Compound	Symmetry	Method	Remark	Result
NaInO2 (sodium indate)	No. 166	PET-OMAD-S (machine-learned potential)	-	cell volume V (hexagonal axes) 149.7 Å³; number of atoms in the cell 12
ordered HfTa0.5Nb0.5N2	No. 25	SevenNet-0 (machine-learned potential)	-	unit cell volume 90.31 Å³; number of atoms in the cell 8; volume per atom 11.29 Å³
ordered Mg0.5Zn0.5Ge0.5Si0.5O3	No. 146	MACE-MPA-0 (machine-learned potential)	-	conventional cell volume (hexagonal axes) 290.0 Å³; number of atoms in the cell 30
Co5Al intermetallic	No. 123	HSE06	doubtful	unit-cell volume (6 atoms) 71.24 Å³; volume per atom 11.87 Å³
A-type neodymium oxide	-	r²SCAN0	-	unit-cell volume 76.55 Å³; number of formula units Z 1
LiRh2In	Fm-3m	r2SCAN	-	volume of the conventional unit cell 236.0 Å³; number of atoms in the cell 16
NaSbS2 (sodium antimony disulfide)	No. 123	r2SCAN	-	cell volume 85.21 Å³; number of formula units Z 1; volume per atom 21.30 Å³
PbBr2 (lead bromide)	No. 186	rev-vdW-DF2	-	cell volume V (Z = 2) 213.5 Å³
SnS2 (tin disulfide)	No. 227	r2SCAN	-	unit-cell volume 1135 Å³; number of atoms in the cell 48; volume per atom 23.65 Å³
anti-ThCr2Si2-type BiLa2O2	-	SevenNet-0 (machine-learned potential)	-	volume of the conventional unit cell (Z = 2) 239.7 Å³; volume per atom 23.97 Å³
tin bismuth selenide (SnBiSe3)	No. 148	PET-OMat-S+D3(BJ) (machine-learned potential)	-	volume of the unit cell (hexagonal axes, 30 atoms) 856.6 Å³
AsLa2Te	No. 12	LDA	-	cell volume 241.5 Å³; number of formula units Z 2
Hf2N2Se	No. 194	PBEsol	-	unit cell volume 146.9 Å³; number of formula units Z 2
AsGa3PSb	No. 44	PBEsol	-	volume of the unit cell (Z = 2) 283.1 Å³; volume per atom 23.59 Å³
PtAgCu2 intermetallic	No. 65	r2SCAN	-	unit cell volume (8 atoms) 110.3 Å³
strontium magnesium antimonide (Sr2Mg2Sb3)	No. 12	r²SCAN+rVV10	-	volume of the conventional unit cell 870.5 Å³; number of atoms in the cell 28
AlBrCuP	No. 160	rev-vdW-DF2	-	unit cell volume (hexagonal axes) 249.0 Å³; number of formula units Z 3
FeCrSeO6	P312	r²SCAN+U	-	unit-cell volume 88.83 Å³; number of atoms in the cell 9
Zr6C	P-31m	PET-MAD-S 1.6 (machine-learned potential)	-	unit-cell volume 149.3 Å³; number of formula units Z 1
Sc5Si2Te	No. 140	r2SCAN	-	unit cell volume (Z = 4) 661.4 Å³
Au4NBr	I-4m2	r2SCAN	-	unit cell volume (Z = 2) 229.5 Å³
In3Te2	P-3m1	r²SCAN+rVV10	-	unit cell volume 608.6 Å³; number of formula units Z 4; volume per atom 30.43 Å³
ZrTiO4	Pmn21	PBEsol	-	volume of the unit cell 225.3 Å³; number of atoms in the cell 12; volume per atom 18.77 Å³
Cs2TeO3 (cesium tellurite)	No. 147	PBE	-	unit cell volume (12 atoms) 337.7 Å³; volume per atom 28.14 Å³